Computed values

## AgCuS (space group P4/nmm)
r2SCAN meta-GGA results
net moment per formula unit: 0.00 μB

## MoRuP (space group P-62m)
r2SCAN meta-GGA results
remark: the magnetic order is undecided
net moment per formula unit: 0.26 μB

## Ta5NbC6 (space group C2/m)
r2SCAN meta-GGA results
net moment per formula unit: 0.00 μB

## CrOsO4 (space group Pnc2)
r²SCAN+U results
net moment per formula unit: 0.00 μB

## Gd2Mn2Si5Ge (space group Amm2)
r2SCAN meta-GGA results
remark: another spin order may be lower
net moment per formula unit: 16.02 μB

## Cs2PtP6 (space group P-31m)
r2SCAN meta-GGA results
net moment per formula unit: 0.00 μB

## ScCrP (space group Pnma)
r2SCAN meta-GGA results
net moment per formula unit: 0.00 μB

## NiRhCo8Pt (space group Cm)
HSE06 hybrid DFT results
remark: doubtful: the run may have ended in a false, metastable or unconverged electronic or spin state; another spin order may be lower
net moment per formula unit: 18.20 μB

## Y6Ir2O (space group C2/m)
r2SCAN meta-GGA results
net moment per formula unit: 0.00 μB

## Fe2PtNi (space group I4/mmm)
GGA-PBEsol results
net moment per formula unit: 6.40 μB

## Cs2SnI4 (space group Cmce)
r²SCAN+rVV10 results
net moment per formula unit: 0.00 μB

## SrCuO2 (space group Cmcm)
r²SCAN+U results
net moment per formula unit: 0.00 μB

## BaSrBiAlO6 (space group F-43m)
r2SCAN meta-GGA results
net moment per formula unit: 0.00 μB

## Ag2CdGeTe4 (space group I-42m)
r²SCAN+rVV10 results
net moment per formula unit: 0.00 μB

## LaPtCd2 (space group Cmcm)
r2SCAN meta-GGA results
net moment per formula unit: 0.00 μB

## AlSBr (space group P3m1)
r²SCAN+rVV10 results
net moment per formula unit: 0.00 μB

## GdReOs (space group Cmcm)
r2SCAN meta-GGA results
net moment per formula unit: 6.9 μB

## Mn5Fe2S8 (space group Pm)
r²SCAN+rVV10 results
remark: the magnetic order is undecided
net moment per formula unit: 15.0 μB

## Na2CuAl3Se6 (space group C2/c)
r2SCAN meta-GGA results
net moment per formula unit: 0.00 μB

## DyY (space group R-3m)
LDA (VWN) results
remark: another spin order may be lower
net moment per formula unit: 4.70 μB

## Li2ICl (space group P-4m2)
r2SCAN meta-GGA results
net moment per formula unit: 0.00 μB

## BiIrO3 (space group Fd-3m)
r²SCAN+rVV10 results
net moment per formula unit: 0.00 μB

## Fe2IrPd (space group P4/mmm)
GGA-PBE results
remark: not the ground state
net moment per formula unit: 5.92 μB

## CsLa8Au2Ge2As5Te2 (space group R-3m)
r²SCAN+rVV10 results
net moment per formula unit: 0.00 μB

## CrSiTe3 (space group R-3)
r²SCAN+rVV10 results
net moment per formula unit: 3.0 μB

## LiGaAs4 (space group P41)
r²SCANh results
net moment per formula unit: 0.00 μB

## ScGaSiO5 (space group P4mm)
r2SCAN meta-GGA results
net moment per formula unit: 0.00 μB

## cubic perovskite SrRuO3
GGA-PBE results
net moment per formula unit: 1.53 μB

## RbMnTiF7 (space group Cmcm)
PBE+U results
remark: another spin order may be lower
net moment per formula unit: 5.0 μB

## RbBSe3 (space group P21/c)
r2SCAN meta-GGA results
net moment per formula unit: 0.00 μB

## Fe2Co2RhIr3 (space group P-6m2)
r2SCAN meta-GGA results
net moment per formula unit: 0.00 μB

## BaY2S4 (space group Pnma)
HSEsol results
net moment per formula unit: 0.00 μB